Computed values

Within r2SCAN+rVV10, amorphous Ga91Mg9 oxide (remark: a learned potential made the glass) is found to have a mean Born charge (Ga) of 2.91 e, a mean Born charge (Mg) of 2.13 e and a mean Born charge (O) of -1.95 e. amorphous tantalum barium oxide (Ba/(Ta+Ba) = 0.4) was studied in r2SCAN+rVV10 (remark: a learned potential made the glass), where its mean Born charge (Ba) equals 2.84 e, its mean Born charge (O) equals -2.19 e and its mean Born charge (Ta) equals 5.05 e. Within r2SCAN+rVV10, amorphous aluminum yttrium lanthanum oxide (Al0.62Y0.31La0.07O1.5) (remark: a learned potential made the glass) is found to have a mean Born charge (Al) of 2.70 e, a mean Born charge (La) of 3.93 e, a mean Born charge (O) of -2.05 e and a mean Born charge (Y) of 3.63 e. amorphous Si-O (7 at.% O, balance Si, ρ = 2.376 g/cm³) was studied in r2SCAN+rVV10 (remark: a learned potential made the glass), where its mean Born charge (O) equals -2.76 e and its mean Born charge (Si) equals 0.21 e. amorphous titanium lanthanum aluminum niobium oxide (La/(Ti+La+Al+Nb) = 0.2, Al/(Ti+La+Al+Nb) = 0.18, Nb/(Ti+La+Al+Nb) = 0.15) was studied in r2SCAN+rVV10 (remark: a learned potential made the glass), where its mean Born charge (Al) equals 3.15 e, its mean Born charge (La) equals 4.41 e, its mean Born charge (Nb) equals 5.83 e, its mean Born charge (O) equals -2.41 e and its mean Born charge (Ti) equals 4.79 e. amorphous Se-S-P (27 at.% S and 5 at.% P, balance Se) was studied in r2SCAN+rVV10 (remark: a learned potential made the glass), where its mean Born charge (P) equals 1.78 e, its mean Born charge (S) equals -0.41 e and its mean Born charge (Se) equals 0.06 e. amorphous B-N (46 at.% N, balance B, ρ = 2.151 g/cm³) was studied in r2SCAN+rVV10 (remark: a learned potential made the glass), where its mean Born charge (B) equals 1.80 e and its mean Born charge (N) equals -2.12 e. amorphous tantalum silicon hafnium oxide (Si/(Ta+Si+Hf) = 0.23, Hf/(Ta+Si+Hf) = 0.13) was studied in r2SCAN+rVV10 (remark: a learned potential made the glass), where its mean Born charge (Hf) equals 5.28 e, its mean Born charge (O) equals -2.26 e, its mean Born charge (Si) equals 3.85 e and its mean Born charge (Ta) equals 5.77 e. Within r2SCAN+rVV10, amorphous ZrAlON (24.6 at.% Zr, 15.7 at.% Al, 33.4 at.% O and 26.3 at.% N) (remark: a learned potential made the glass) is found to have a mean Born charge (Al) of 2.88 e, a mean Born charge (N) of -3.06 e, a mean Born charge (O) of -2.50 e and a mean Born charge (Zr) of 4.83 e. amorphous hafnium aluminum oxide (Hf0.82Al0.18O1.91) was studied in r2SCAN+rVV10 (remark: a learned potential made the glass), where its mean Born charge (Al) equals 3.06 e, its mean Born charge (Hf) equals 4.93 e and its mean Born charge (O) equals -2.41 e. amorphous Si50Al37Mg13 oxide was studied in r2SCAN+rVV10 (remark: a learned potential made the glass), where its mean Born charge (Al) equals 2.69 e, its mean Born charge (Mg) equals 2.04 e, its mean Born charge (O) equals -1.69 e and its mean Born charge (Si) equals 3.15 e. Within r2SCAN+rVV10, amorphous LaScON (40.1 at.% La, 2.1 at.% Sc, 46.8 at.% O and 11 at.% N) (remark: a learned potential made the glass) is found to have a mean Born charge (La) of 3.96 e, a mean Born charge (N) of -3.39 e, a mean Born charge (O) of -2.73 e and a mean Born charge (Sc) of 3.11 e. Within r2SCAN+rVV10, amorphous Si66Zr19La15 oxynitride with 16% N (remark: a learned potential made the glass) is found to have a mean Born charge (La) of 4.05 e, a mean Born charge (N) of -2.38 e, a mean Born charge (O) of -2.00 e, a mean Born charge (Si) of 3.34 e and a mean Born charge (Zr) of 4.59 e. amorphous Bi49Ti31Nb20 oxide was studied in r2SCAN+rVV10 (remark: a learned potential made the glass), where its mean Born charge (Bi) equals 4.42 e, its mean Born charge (Nb) equals 6.08 e, its mean Born charge (O) equals -2.65 e and its mean Born charge (Ti) equals 5.09 e. amorphous silicon lanthanum magnesium potassium oxide (La/(Si+La+Mg+K) = 0.11, Mg/(Si+La+Mg+K) = 0.08, K/(Si+La+Mg+K) = 0.06) was studied in r2SCAN+rVV10 (remark: a learned potential made the glass), where its mean Born charge (K) equals 1.21 e, its mean Born charge (La) equals 3.78 e, its mean Born charge (Mg) equals 2.01 e, its mean Born charge (O) equals -1.72 e and its mean Born charge (Si) equals 3.21 e. amorphous Te-S-As (37 at.% S and 5 at.% As, balance Te) was studied in r2SCAN+rVV10 (remark: a learned potential made the glass), where its mean Born charge (As) equals 2.10 e, its mean Born charge (S) equals -1.28 e and its mean Born charge (Te) equals 0.64 e. Within r2SCAN+rVV10, amorphous bismuth aluminum tantalum oxide (Al/(Bi+Al+Ta) = 0.32, Ta/(Bi+Al+Ta) = 0.07) (remark: a learned potential made the glass) is found to have a mean Born charge (Al) of 2.89 e, a mean Born charge (Bi) of 3.89 e, a mean Born charge (O) of -2.38 e and a mean Born charge (Ta) of 6.11 e. Within r2SCAN+rVV10, amorphous hafnium zirconium aluminum oxide (Zr/(Hf+Zr+Al) = 0.39, Al/(Hf+Zr+Al) = 0.2) (remark: a learned potential made the glass) is found to have a mean Born charge (Al) of 3.04 e, a mean Born charge (Hf) of 4.97 e, a mean Born charge (O) of -2.42 e and a mean Born charge (Zr) of 5.03 e. Within r2SCAN+rVV10, amorphous Te-Sb-Ag (33.6 at.% Sb and 3.9 at.% Ag, balance Te) (remark: a learned potential made the glass) is found to have a mean Born charge (Ag) of 1.04 e, a mean Born charge (Sb) of 2.96 e and a mean Born charge (Te) of -1.66 e. Within r2SCAN+rVV10, amorphous Hf-Ti-O (cation ratio Hf:Ti = 84:16) (remark: a learned potential made the glass) is found to have a mean Born charge (Hf) of 5.12 e, a mean Born charge (O) of -2.54 e and a mean Born charge (Ti) of 4.82 e.